First-principles data

compound  space group  case  theory  result
C12H11BrN2O2  P-1  -  r2SCAN+rVV10  occupation n_2p per N atom 3.5; centre of gravity of the occupied N 2p states with respect to the top of the valence band -4.70 eV; occupation n_4p per Br atom 5.0; centre of gravity of the occupied Br 4p states with respect to the top of the valence band -2.57 eV
ThCr2Ge2  I4/mmm  -  r2SCAN meta-GGA  occupation n_6d per Th atom 2.8; Th 6d-band center vs. EF (occupied states) -2.91 eV; occupation n_5f per Th atom 0.5; Th 5f-band center vs. EF (occupied states) -1.90 eV; occupation n_3d per Cr atom 5.0; Cr 3d-band center vs. EF (occupied states) -2.29 eV
NiPt2B  Pnma  -  r2SCAN meta-GGA  average volume of nickel atoms by Bader partitioning 10.0 Å³; average volume of platinum atoms by Bader partitioning 16.4 Å³; average volume of boron atoms by Bader partitioning 6.1 Å³
Ca4MgNi3Si8O24  C2  -  r2SCAN+U  occupation n_3d per Ni atom 8.2; centre of gravity of the occupied Ni 3d states with respect to the top of the valence band -1.97 eV; occupation n_3p per Si atom 0.9; centre of gravity of the occupied Si 3p states with respect to the top of the valence band -4.86 eV; occupation n_2p per O atom 5.2; centre of gravity of the occupied O 2p states with respect to the top of the valence band -3.08 eV
LiBaAs  P-6m2  -  PET-MAD-S 1.6 (machine-learned potential)  lowest optical-branch frequency at the BZ center (negative for an imaginary mode) 85.62 cm-1; directionally averaged lattice thermal conductivity κL at 300 K 3.506 W/(m K); κL perpendicular to c at 300 K 3.338 W/(m K); c-axis phonon thermal conductivity κph at T = 300 K 3.841 W/(m K); average κL at 300 K (isotopically pure) 3.577 W/(m K)
Sc6RuRh5  Cmmm  -  r2SCAN meta-GGA  atomic volume 16.5 Å³ per atom
Pb4O(PO4)2  P21/c  -  r2SCAN meta-GGA  elastic stiffness C46 3.8 GPa
ZnInMoF6  P312  -  r2SCAN+U  electron effective mass in the ab plane 0.89 m_e; me* along c 1.3 m_e
c-In2O3  -  Ge at the In position next to N at the O position (Ge_In–N_O)  r2SCAN meta-GGA  (+3/0) transition level above the valence band 0.75 eV
ZnSeF  C2  -  r2SCAN meta-GGA  average volume of zinc atoms by Bader partitioning 13.4 Å³; average volume of selenium atoms by Bader partitioning 32.4 Å³; average volume of fluorine atoms by Bader partitioning 17.0 Å³
KTlWS4  P21/m  -  r2SCAN+rVV10  electron band mass 1.10 m_e
Sr4Tl3Pb  I4/mmm  -  r2SCAN meta-GGA  (ρλ)_max (worst transport axis) 29.9 ×10⁻¹⁶ Ω m²
CeUCu2As2O2  P4mm  -  r2SCAN meta-GGA  calculated band gap Eg 0.00 eV
Sr3Sc(BO3)3  R-3  at 300 K  r2SCAN meta-GGA  Λ_median of heat-carrying phonons 14 nm; median phonon group velocity (heat-carrying modes) 3.1 km/s; median relaxation time τ of the heat carriers 4.6 ps
Cu3Al  P63/mmc  neutral Al-on-Cu antisite defect (Al_Cu), 24-atom cell  r2SCAN meta-GGA  mean outward relaxation of the nearest neighbours around the defect 0.019 angstrom; maximum displacement of a host atom from its unrelaxed position 0.088 angstrom
Ga2S2Te  Cc  +1.5% uniaxial strain along [100]  DFT (PBEsol)  strain-induced change in total energy 0.875 meV atom⁻¹; tension-positive uniaxial stress 0.723 GPa